Compound & Space group & Method & Remark & Result \\
\hline
Cu6MgAl & #225 & HSE & - & unit cell volume (32 atoms) 414.2 Å³ \\
LaV2B2 & I4/mmm & OFR2 & - & unit cell volume (Z = 2) 152.0 Å³ \\
InAlTe2 & #166 & GGA-PBE & - & unit cell volume (hexagonal axes) 350.3 Å³; number of formula units Z 3 \\
Ti3Ru4Sb2 & #160 & r²SCAN & - & unit cell volume (hexagonal axes) 439.8 Å³; number of atoms in the cell 27; volume per atom 16.29 Å³ \\
SnSiO4 & F222 & SevenNet-l3i5+D3(BJ) (machine-learned potential) & - & unit cell volume 832.1 Å³; number of formula units Z 8 \\
SnReSe4 & #12 & r²SCAN+rVV10 & - & unit cell volume 290.9 Å³; number of atoms in the cell 12 \\
SrZnB2O5 & #5 & r²SCAN & - & unit cell volume 212.8 Å³; number of formula units Z 2 \\
WCo3 & #187 & r²SCAN & - & unit cell volume 49.04 Å³; number of formula units Z 1 \\
Sr6Sb2O11 & P1 & r²SCAN & - & unit cell volume (19 atoms) 306.1 Å³ \\
YTh3Cr8Al6C6 & #8 & GGA-PBEsol & - & unit cell volume 671.5 Å³; number of atoms in the cell 48 \\
TiCoSi & Pnma & GGA-PBEsol & - & unit cell volume 151.6 Å³; number of atoms in the cell 12; volume per atom 12.63 Å³ \\
NaLiS2 & P-6m2 & HISS & - & unit cell volume (4 atoms) 80.95 Å³ \\
MgZnC4N4S4 & #82 & r²SCAN+rVV10+SOC & doubtful: it relaxed to a cell whose proportions differ from the given one's by over 8% & unit cell volume (28 atoms) 509.6 Å³ \\
bcc In & - & DFT-LDA & - & unit cell volume 49.76 Å³; number of atoms in the cell 2 \\
B2 TiCo & #221 & r²SCAN & - & unit cell volume (2 atoms) 26.65 Å³ \\
Sc2AlGa3 & #166 & GGA-PBEsol & - & unit cell volume (hexagonal axes, 18 atoms) 306.6 Å³ \\
SrCuSn3 & #107 & MACE-MPA-0 (machine-learned potential) & - & unit cell volume 266.3 Å³; number of formula units Z 2 \\
CrSi2 & P6422 & rSCAN & - & unit cell volume (Z = 3) 104.9 Å³ \\
Au & Fm-3m & GGA-PBE & - & unit cell volume 71.75 Å³; number of atoms in the cell 4; volume per atom 17.94 Å³ \\
V2NiBe2Si & #63 & r²SCAN & - & unit cell volume (Z = 4) 255.8 Å³ \\
InSiO3 & #162 & r²SCAN & - & unit cell volume (10 atoms) 135.0 Å³; volume per atom 13.50 Å³ \\
MgCu2-type ScAl2 & - & GGA-PBE & - & unit cell volume 436.9 Å³; number of atoms in the cell 24 \\
NdSbSe & #62 & r²SCAN+rVV10 & - & unit cell volume 329.0 Å³; number of formula units Z 4 \\
Ga4TeSe3 & #186 & r²SCAN+D4 & - & unit cell volume 417.6 Å³; number of atoms in the cell 16; volume per atom 26.10 Å³ \\